We ran PET-OMAD-S+D3(BJ) (machine-learned potential) on a free-standing 2D crystal of WSSe (P-3m1) (2-layer) and found that its cleavage energy is 0.9 J/m2.